Within LDA, YHfGa6 in P4/mmm, No. 123 is found to have a conventional cell volume (Z = 1) of 135.5 Å³ and a volume per atom of 16.93 Å³. ilmenite-type magnesium metagermanate in R-3, No. 148 was studied in r2SCAN+rVV10, where its conventional cell volume (hexagonal axes, Z = 6) equals 288.9 Å³. YCdF5 in C2/c, No. 15 was studied in r2SCAN, where its conventional cell volume (28 atoms) equals 348.6 Å³. Within r2SCAN, EuMgAg5 in I-4m2, No. 119 is found to have a conventional cell volume (Z = 2) of 283.4 Å³. Within r2SCAN, ordered HgSnAs0.5Sb1.5 in Cm, No. 8 is found to have a conventional cell volume (32 atoms) of 1075 Å³. CsNa3Th2F12 in P-3 was studied in r2SCAN, where its conventional cell volume equals 544.7 Å³ and its number of formula units Z equals 2. Within r2SCAN, Hf2V3Os in R-3m, No. 166 is found to have a conventional cell volume (hexagonal axes) of 290.5 Å³ and a number of formula units Z of 3. Within r2SCAN+rVV10, Rb6Ba2Pd in P-3m1, No. 164 is found to have a conventional cell volume (Z = 1) of 650.8 Å³ and a volume per atom of 72.31 Å³. BaPtZnGa2 in I-4m2 was studied in PET-MAD-S 1.6 (machine-learned potential), where its conventional cell volume (Z = 2) equals 216.8 Å³ and its volume per atom equals 21.68 Å³. La2ZnIn in Pmm2, No. 25 was studied in r2SCAN, where its conventional cell volume equals 112.7 Å³ and its number of formula units Z equals 1. PdPtSn2S8 in P-1, No. 2 was studied in rev-vdW-DF2, where its conventional cell volume (12 atoms) equals 251.7 Å³. AlBNP in P-6m2, No. 187 was studied in r2SCAN+D3(BJ), where its conventional cell volume (4 atoms) equals 58.93 Å³ and its volume per atom equals 14.73 Å³. SrLaCo in Cmcm, No. 63 was studied in r2SCAN, where its conventional cell volume equals 404.4 Å³, its number of atoms in the cell equals 12 and its volume per atom equals 33.70 Å³. Within LDA, diamond cubic silicon in Fd-3m, No. 227 is found to have a conventional cell volume of 157.6 Å³ and a number of atoms in the cell of 8. Within vdW-DF-C09, ZrRh2Ga in I4/mmm is found to have a conventional cell volume of 123.4 Å³, a number of atoms in the cell of 8 and a volume per atom of 15.43 Å³. TiNi2Pt in P4/mmm, No. 123 was studied in r2SCAN, where its conventional cell volume (4 atoms) equals 50.72 Å³ and its volume per atom equals 12.68 Å³.